orthorhombic YCo2Zn [Pmma] by SevenNet-0 (machine-learned potential) => unit cell volume (8 atoms) 128.1 Å³, volume per atom 16.01 Å³
hexagonal LiHf2Ta3P6 [P63/mcm] by r2SCAN => unit cell volume (Z = 2) 399.6 Å³, volume per atom 16.65 Å³